Calculated properties

Formula & Symmetry & System & Functional & Calculated band gap [eV] & lab value \\
\hline
Sr3CaSe8 & P2 & +0.8% uniaxial strain along [001] & r²SCAN & 0.82 & - \\
KNaZn3O4 & No. 8 & (001) in-plane biaxial strain of +1.5% & GGA-PBEsol & 1.16 & - \\
Bi2TeSeS & C2/m & - & PBEsol0 & 1.04 & - \\
LaOSe & I4/mmm & - & HSE & 0.00 & - \\
La2SSe2 & Immm & - & HSE12 & 2.64 & - \\
K2ZnGeO4 & No. 29 & - & HSE & 4.82 & - \\
ordered Mg0.75Hg0.25Br2 & No. 166 & - & HSE & 2.84 & - \\
CdZnTe2 & I-42d & - & HSE & 1.79 & - \\
Rb3Fe2S4 & No. 62 & - & r²SCAN+rVV10 & 1.28 & - \\
B4CO4 & No. 82 & 10 GPa & LDA & 5.32 & - \\
YAlO2S & No. 99 & - & HSE & 4.67 & - \\
Mn3Ta2O8 & No. 88 & - & r²SCANh & 3.38 & - \\
MgCdZn5S7 & No. 160 & - & SCAN+rVV10 & 2.21 & - \\
ordered CuSr0.5Ca0.5MgSiN3 & No. 5 & - & DD-r²SCANH & 3.22 & - \\
TePI & No. 156 & - & DD-RSH-CAM & 1.12 & - \\
K3ZnBr5 & I4/mcm & - & r²SCAN+rVV10 & 4.07 & - \\
MgSc4Al5 & No. 123 & (110)-oriented surface, slab thickness = 4.5 Å & HSE & 0.00 & - \\
EuMg2Sb2 & No. 164 & r2SCAN+rVV10 optimized structure & LC-ωPBE & 4.88 & - \\
NaLiWO4 & No. 82 & constrained to the NaLiCrO4 lattice & evGW0@r²SCAN & 8.00 & - \\
K3GdCl6 & No. 14 & - & r²SCAN+rVV10 & 4.44 & - \\
Mg4LaGa3 & No. 123 & - & LDA & 0.00 & - \\
Cs2KInBrCl3 & Pm & - & GGA-PBEsol & 3.04 & - \\
lead monotelluride & No. 194 & - & HSE & 0.41 & PbTe (rock-salt, Fm-3m): band gap = 0.3 eV \\
Ba2PtCu & No. 11 & - & LDA & 0.00 & - \\
Cd2HgTe3 & - & (010)-cut slab, film thickness ~14 Å, {110}-oriented with respect to the parent cubic axes, Se in place of the outermost Te & HSE & 1.44 & - \\
FeRh6Ga5 & No. 65 & - & r²SCAN & 0.00 & - \\
La4N2O3 & No. 12 & (001)-plane biaxial strain: +2.4%, cell clamped out of plane & GGA-PBEsol & 1.69 & - \\
CsMnOSe & P4/nmm & on the lattice of TlMnOSe & HSE & 0.00 & - \\
Ag3Rh3Co6Al4 & No. 8 & - & HSE & 0.00 & - \\
CuPdSe2 & Pmna & - & HSE & 0.00 & - \\
In5AlP4As2 & No. 156 & (0001) in-plane biaxial strain of +2.4% & HSE & 1.14 & - \\
LaTiAu2Ga & No. 119 & - & r²SCAN & 0.00 & - \\